{"compound": "Ca2IrPdZn", "space_group": "Imm2", "method": "PBEsol + spin-orbit coupling", "superconducting temperature at other mu star (0.10) [K]": 0.00, "superconducting temperature at other mu star (0.16) [K]": 0.00}
{"compound": "Hf3CuN", "space_group": "Cmcm", "method": "r2SCAN", "states at Fermi level with spin-orbit coupling [per eV per atom]": 0.60, "cohesive energy with spin-orbit coupling [eV/atom]": 6.30}
{"compound": "Y3TaO7", "space_group": "C222_1", "method": "r2SCAN", "electrons per atom (filled shells, Y 4d)": 1.1, "band centre from the valence band top (filled shells, Y 4d) [eV]": -2.45, "electrons per atom (filled shells, Ta 5d)": 2.3, "band centre from the valence band top (filled shells, Ta 5d) [eV]": -4.00, "electrons per atom (filled shells, O 2p)": 4.9, "band centre from the valence band top (filled shells, O 2p) [eV]": -2.09}
{"compound": "HfO2", "space_group": "Pca2_1", "system": "interstitial C", "method": "HSE06", "remark": "further charges may be stable", "emission width at 300 K (hole capture at charge +1) [eV]": 0.94}
{"compound": "SrCuThSe4", "space_group": "P21/m", "method": "r2SCAN+rVV10", "band centre from the Fermi level (filled shells, Se 4p) [eV]": -3.29}
{"compound": "Tb3WO6(BO3)", "space_group": "P63", "system": "Be on B's site", "method": "r2SCAN with HSE06 band edges", "zero phonon line (electron capture at charge 0) [eV]": 3.61, "relaxation energy (electron capture at charge 0) [eV]": 1.44, "mean phonon energy (electron capture at charge 0) [meV]": 61, "lower bound on the Huang Rhys factor (electron capture at charge 0)": 23.5, "classical barrier to nonradiative capture (electron capture at charge 0) [eV]": 0.82, "emission peak if radiative (electron capture at charge 0) [eV]": 2.17}
{"compound": "HfZr2N2", "space_group": "P-3m1", "method": "r2SCAN+rVV10", "bulk modulus [GPa]": 201}
{"compound": "LaAu3Ga3", "space_group": "Pmmn", "method": "r2SCAN", "interband ε2 (3 eV)": 14, "interband ε2 (5 eV)": 6.9}
{"compound": "amorphous tantalum niobium oxide (Ta0.82Nb0.18O2.5)", "method": "r2SCAN", "remark": "a learned potential made the glass", "static dielectric constant": 20.437}
{"compound": "Y2Ru5InB2", "space_group": "P4/mbm", "method": "r2SCAN", "calculated band gap [eV]": 0.0}
{"compound": "Ti4Fe2IrRh", "space_group": "P4/mmm", "system": "1 + 1 superlattice", "method": "r2SCAN", "remark": "doubtful: it includes the strain energy of another functional's geometry", "energy of formation [eV per atom]": -0.6}
{"compound": "YCo4Zn", "space_group": "F-43m", "method": "r2SCAN", "colour CIELAB (L*)": 82, "colour CIELAB (a*)": 0.00, "colour CIELAB (b*)": 6, "colour CIELAB (C*)": 6}
{"compound": "LuScAsTe", "space_group": "R3m", "method": "vdW-DF-C09", "energy of formation [eV per atom]": -1.4}
{"compound": "Mg5TaIr6", "space_group": "Immm", "method": "r2SCAN", "mean Bader basin volume (Mg) [Å³]": 4.8, "mean Bader basin volume (Ta) [Å³]": 11.8, "mean Bader basin volume (Ir) [Å³]": 23.9}
{"compound": "MnSbS2Br", "space_group": "C2/m", "method": "r2SCAN+rVV10", "energy above hull [meV/atom]": 0.0, "cohesive energy [eV/atom]": 3.56, "density [g/cm³]": 4.67, "formation energy with spin-orbit coupling [eV/atom]": -0.773}
{"compound": "MoSeTe", "space_group": "P6_3mc", "method": "HSE06", "calculated widest gap near the Fermi level [eV]": 1.156, "calculated gap between filled and empty levels [eV]": 1.156}
{"compound": "Al2Ge2O7", "space_group": "P2_1/c", "system": "(010) surface plane, outermost layer 2 O, subsurface Al, from the bulk band edges", "method": "r2SCAN", "surface ionization energy [eV]": 8.3}
{"compound": "Na5Eu4Si4O16F", "space_group": "I-4", "method": "r2SCAN", "site moments (Eu) [μB]": 5.95}
{"compound": "CaNiSi2", "space_group": "Cmcm", "method": "r2SCAN", "shear modulus [GPa]": 59, "Young's modulus [GPa]": 148}
{"compound": "SnGeO4", "space_group": "Pmmm", "system": "(001) surface plane, 9.8 Å film", "method": "HISS", "surface ionization energy [eV]": 8.5}
{"compound": "Zr6FeAl2/SiGe(001) interface", "method": "r2SCAN with HSE06 band edges", "remark": "this method failed its lab check", "electron barrier [eV]": 0.50, "hole barrier [eV]": 0.54}
{"compound": "BaBr2F8", "space_group": "I-4", "method": "r2SCAN", "elastic constant (C16) [GPa]": -6.6}
{"compound": "Y2WO6", "space_group": "P2/c", "method": "r2SCAN", "net moment [μB per atom]": 0.0}
{"compound": "TiIrCoAl", "space_group": "F-43m", "system": "at 16 GPa", "method": "PBEsol", "lowest optical phonon at the zone centre (negative if imaginary) [cm⁻¹]": 210.7}